Calculated properties

Task: estimate the r2SCAN+U result for triclinic MgFeVP4O14 (P1, triclinic).
Answer: magnetic moment 0.14 Bohr magnetons per atom